DFT results

When RhTa in No. 62 is calculated with rev-vdW-DF2, the DOS near EF (about ±0.2 eV) is 0.611 states/eV per atom.
When InAlPSb in P21/m is calculated with mBEEF, the DOS near EF (about ±0.2 eV) is 0.259 states/eV per atom.
We ran r2SCAN+rVV10+SOC on Cr2VTa5 in No. 139 (under biaxial strain of +4.5% in the (110) plane, other dimensions fixed) (remark: doubtful: the average over energy may be far from the value at the Fermi level itself, and can even change the other way) and found that its DOS near EF (about ±0.2 eV) is 1.338 states/eV per atom.
When CoMoGe in No. 186 (under 6 GPa) is calculated with r2SCAN, the DOS near EF (about ±0.2 eV) is 0.960 states/eV per atom and the relative enthalpy ΔH vs. the Pnma polymorph is 89.95 meV/atom.
When Hf5C4As in No. 71 is calculated with BLYP, the DOS near EF (about ±0.2 eV) is 0.175 states/eV per atom.
We ran AM05 on Al3Ru4Ge in No. 123 (in the Fe4Al3Ge lattice) and found that its DOS near EF (about ±0.2 eV) is 0.556 states/eV per atom.
We ran r2SCAN on Co4Mn2SiGe in No. 123 ((001) in-plane biaxial strain of -1%) and found that its DOS near EF (about ±0.2 eV) is 0.285 states/eV per atom, its DOS spin polarization near EF is 93.38 %, its highest spin moment of any atom is 3.283 μB, its strain energy Es is 2.115 meV/atom and its average in-plane stress (tensile positive) is -3.160 GPa.
When SnCu5 in No. 65 (under 8 GPa) is calculated with r2SCAN, the DOS near EF (about ±0.2 eV) is 0.266 states/eV per atom.
We ran r2SCAN+SOC on Sr2Sc in R-3m and found that its DOS near EF (about ±0.2 eV) is 2.243 states/eV per atom and its Fermi-surface average of vF is 1.337 10⁵ m/s.
We ran vdW-DF-cx on Co2CrSe4 in P-42m (on the lattice of Co2CrS4) and found that its DOS near EF (about ±0.2 eV) is 0.914 states/eV per atom, its DOS spin polarization near EF is 29.55 % and its highest spin moment of any atom is 0.623 μB.
When GaZnAu2Mg in No. 156 is calculated with HSE03, the DOS near EF (about ±0.2 eV) is 0.207 states/eV per atom.
When Hf2OF5 in No. 71 is calculated with r2SCAN, the DOS near EF (about ±0.2 eV) is 0.365 states/eV per atom.
Experiment gives Sr (fcc, Fm-3m) a shear modulus of 6.08 GPa (298 K, annealed) and a Young's modulus of 15.7 GPa (300 K, annealed). When hcp strontium in No. 194 is calculated with r2SCAN, the DOS near EF (about ±0.2 eV) is 1.378 states/eV per atom, the Fermi-surface average of vF is 3.143 10⁵ m/s, the GH is 6.76 GPa, the Young's modulus (Voigt–Reuss–Hill average) is 17.07 GPa, the C11 is 21.32 GPa and the C12 is 9.78 GPa.
When AuCaSb in No. 186 is calculated with PBEsol (remark: doubtful: the average over energy may be far from the value at the Fermi level itself, and can even change the other way), the DOS near EF (about ±0.2 eV) is 0.059 states/eV per atom.
We ran optB88-vdW+U on ScMn2Si2 in I4/mmm (on the lattice of ErMn2Si2) and found that its DOS near EF (about ±0.2 eV) is 0.603 states/eV per atom, its DOS spin polarization near EF is -6.26 % and its highest spin moment of any atom is 1.818 μB.
When Au5Ta in No. 65 is calculated with r2SCAN, the DOS near EF (about ±0.2 eV) is 0.658 states/eV per atom, the GH is 30.02 GPa, the Young's modulus (Voigt–Reuss–Hill average) is 84.97 GPa, the polycrystalline Poisson's ratio ν (Hill average) is 0.415, the longitudinal acoustic velocity (polycrystalline average) is 3.359 km s⁻¹ and the shear sound speed (polycrystalline) is 1.278 km s⁻¹.
We ran WC on GaCoRuV(110) surface in No. 216 (film thickness 6.2 Å) and found that its DOS near EF (about ±0.2 eV) is 0.829 states/eV per atom and its highest spin moment of any atom is 0.011 μB.
We ran r2SCAN on NiRhLaP2(100) surface in No. 129 (film thickness 10.2 Å) and found that its DOS near EF (about ±0.2 eV) is 0.413 states/eV per atom.
When Ga3Co2Hf3 in No. 189 is calculated with PBEsol, the DOS near EF (about ±0.2 eV) is 0.532 states/eV per atom.
We ran WC on A15 IrV3 in No. 223 and found that its DOS near EF (about ±0.2 eV) is 0.680 states/eV per atom.
When Al2Mo3Ti3 in No. 25 (in the W3Mo3Al2 lattice) is calculated with LDA, the DOS near EF (about ±0.2 eV) is 1.323 states/eV per atom.
When Sn3CoHf2 in No. 65 is calculated with r2SCAN, the DOS near EF (about ±0.2 eV) is 0.790 states/eV per atom.
When Ga4Cu2VZr in No. 99 (uniaxial strain ∥ [100]: +3%, transverse dimensions constant) is calculated with PBEsol, the DOS near EF (about ±0.2 eV) is 0.550 states/eV per atom, the strain energy Es is 8.278 meV/atom and the uniaxial normal stress (compression negative) is 5.762 GPa.
When RhScMg in No. 107 is calculated with optPBE-vdW (remark: doubtful), the DOS near EF (about ±0.2 eV) is 0.352 states/eV per atom, the Fermi-surface average of vF is 2.582 10⁵ m/s, the Drude plasma frequency for light polarized along c is 2.425 eV and the ρ0λ along c is 32.24 10⁻¹⁶ Ω m².
When A15 Nb3Sn in Pm-3n is calculated with r2SCAN, the DOS near EF (about ±0.2 eV) is 1.423 states/eV per atom.
We ran BLYP on CuNb4 in No. 69 and found that its DOS near EF (about ±0.2 eV) is 0.892 states/eV per atom.
When NiPdCo4(010) surface in No. 38 (film thickness 6.4 Å) is calculated with HSE06 (remark: doubtful: the run may have ended in a false, metastable or unconverged electronic or spin state), the DOS near EF (about ±0.2 eV) is 0.193 states/eV per atom, the DOS spin polarization near EF is -0.03 % and the highest spin moment of any atom is 2.262 μB.
We ran HSE06 on Pd3ScMg2 in No. 123 and found that its DOS near EF (about ±0.2 eV) is 0.269 states/eV per atom.
When Ga2Sc6N in No. 225 ((001) in-plane biaxial strain of +0.5%) is calculated with OFR2, the DOS near EF (about ±0.2 eV) is 0.939 states/eV per atom.
When ZrNiSi in P-62m is calculated with PBEsol, the DOS near EF (about ±0.2 eV) is 0.541 states/eV per atom.
When Pt2CoCr in No. 123 is calculated with r2SCAN+SOC (remark: doubtful: the cells may be in different spin or electronic states, so their differences needn't come from the stated change), the DOS near EF (about ±0.2 eV) is 0.887 states/eV per atom, the highest spin moment of any atom is 2.821 μB and the max. abs. orbital moment on a single atom is 0.075 μB.
We ran HSE06 on In4N2AsSb in No. 25 and found that its DOS near EF (about ±0.2 eV) is 0.103 states/eV per atom, its GH is 29.33 GPa, its Young's modulus (Voigt–Reuss–Hill average) is 78.40 GPa, its polycrystalline Poisson's ratio ν (Hill average) is 0.336, its empirical-model Hv is 4.430 GPa and its longitudinal acoustic velocity (polycrystalline average) is 4.332 km s⁻¹.